DFT results

| compound | space group | method | remark | result |
|---|---|---|---|---|
| delafossite CuScO2 | R-3m | DFT-PBEsol | - | cell volume (hexagonal axes, 12 atoms) 150.3 Å³ |
| CuPd<sub>2</sub>Hf | I4/mmm, no. 139 | DFT-r2SCAN | - | cell volume 122.0 Å³; number of atoms in the cell 8 |
| TiCuAl | I4mm | DFT-PBEsol | - | cell volume 84.57 Å³; number of atoms in the cell 6 |
| Mo<sub>3</sub>NbSe<sub>5</sub>Te<sub>3</sub> | P3m1, no. 156 | BEEF-vdW | - | cell volume (12 atoms) 289.8 Å³ |
| Ti<sub>5</sub>TlS<sub>8</sub> | C2/m, no. 12 | DFT-r2SCAN | - | cell volume 526.5 Å³; number of atoms in the cell 28 |
| Co<sub>3</sub>ScSi<sub>2</sub> | P6/mmm, no. 191 | DFT-r2SCAN | - | cell volume 75.42 Å³; number of atoms in the cell 6; volume per atom 12.57 Å³ |
| Ta2GaC | R3m | vdW-DF2 | - | cell volume (hexagonal axes) 182.5 Å³; number of atoms in the cell 12 |
| Ba2CaNpS6 | P21/c | r2SCAN+rVV10 | - | cell volume (Z = 2) 540.2 Å³ |
| W<sub>3</sub>Nb | R-3m, no. 166 | DFT-r2SCAN | - | cell volume (hexagonal axes, 24 atoms) 392.2 Å³; volume per atom 16.34 Å³ |
| Fe<sub>4</sub>EuCaSi<sub>4</sub> | Cmmm, no. 65 | DFT-r2SCAN | doubtful: it relaxed to a cell whose proportions differ from the given one's by over 8% | cell volume 317.6 Å³; number of formula units Z 2 |
| InKSe<sub>2</sub> | I-42d, no. 122 | DFT-PBEsol | - | cell volume (Z = 4) 508.0 Å³; volume per atom 31.75 Å³ |
| Sr<sub>6</sub>SSe<sub>3</sub>Te<sub>2</sub> | C2/m, no. 12 | SG4 | - | cell volume (Z = 2) 753.1 Å³ |
| Mg<sub>5</sub>O<sub>10</sub>As<sub>2</sub> | P-1, no. 2 | r2SCAN+U | - | cell volume (Z = 1) 200.8 Å³ |
| Sn<sub>2</sub>CdPb<sub>2</sub>S<sub>5</sub> | R-3m, no. 166 | DFT-PBEsol | - | cell volume (hexagonal axes) 707.8 Å³; number of formula units Z 3 |
| Sn<sub>6</sub>GeSi<sub>9</sub> | R3m, no. 160 | DFT-PBEsol | - | cell volume (hexagonal axes) 1249 Å³; number of formula units Z 3 |
| Sc2Hf2Pd9Pt3 | Fmm2 | DFT-PBEsol | - | cell volume (64 atoms) 986.3 Å³ |
| Y4Pd2Ga5 | P2/m | DFT-r2SCAN | - | cell volume 233.0 Å³; number of atoms in the cell 11 |
| Mo<sub>5</sub>Ti<sub>2</sub> | C2/m, no. 12 | MACE-MPA-0 (machine-learned potential) | - | cell volume (Z = 2) 221.6 Å³ |
| Pd6Ni | C2/m | MACE-MPA-0 (machine-learned potential) | - | cell volume (Z = 2) 208.3 Å³ |
| SrPt<sub>2</sub>GeAl | I-4m2, no. 119 | HSE03 | - | cell volume 200.3 Å³; number of atoms in the cell 10 |
| TlTe2 | Pnnm | r2SCAN+rVV10 | - | cell volume 197.5 Å³; number of atoms in the cell 6; volume per atom 32.91 Å³ |
| SnRh | P6<sub>3</sub>/mmc, no. 194 | DFT (LDA) | - | cell volume 73.36 Å³; number of atoms in the cell 4 |
| GaTi3O6 | Pm | r2SCAN+U | - | cell volume (Z = 8) 920.0 Å³ |
| dhcp Co | P63/mmc | MACE-MPA-0 (machine-learned potential) | - | cell volume 43.54 Å³; number of atoms in the cell 4 |